According to r2SCAN meta-GGA, Ti₂CoRhSb₂ (Pm) has a volume of the unit cell (24 atoms) of 428.6 Å³ and a volume per atom of 17.86 Å³.
According to r2SCAN+rVV10, Li₂AuP (Cmcm) has a volume of the unit cell (16 atoms) of 262.6 Å³.
At the WC level, SnSi3C2Ge2 (Cm) shows a volume of the unit cell of 260.2 Å³ and a number of atoms in the cell of 16.
According to DFT (PBEsol), Ti₂Ni₁₂AlGa (I4/mmm) has a volume of the unit cell of 354.7 Å³, a number of atoms in the cell of 32 and a volume per atom of 11.08 Å³.
At the DFT (PBEsol) level, VMo (Pmmn) shows a volume of the unit cell (8 atoms) of 112.8 Å³.
At the DFT-LDA level, B₆N₅P (P-62m) shows a volume of the unit cell (Z = 1) of 116.7 Å³.
At the r2SCAN+rVV10 level, alpha-lithium amidoborane (LiBNH₅) shows a volume of the unit cell of 465.9 Å³ and a number of formula units Z of 8.
At the SevenNet-0 (machine-learned potential) level, WMoO₅ (Amm2) shows a volume of the unit cell of 198.9 Å³ and a number of formula units Z of 2.
At the DFT (PBEsol) level, TaReSi (P-62m) shows a volume of the unit cell (Z = 3) of 131.3 Å³ and a volume per atom of 14.59 Å³.
At the SevenNet-0 (machine-learned potential) level, LaAgInGa₂ (C2) shows a volume of the unit cell (Z = 2) of 229.2 Å³.
At the DFT (PBEsol) level, MoFeCoPb (F-43m) shows a volume of the unit cell of 229.5 Å³ and a number of atoms in the cell of 16.
According to PET-OMat-S (machine-learned potential), AuCu₂GaS₄ (I-42m) has a volume of the unit cell of 313.0 Å³ and a number of atoms in the cell of 16.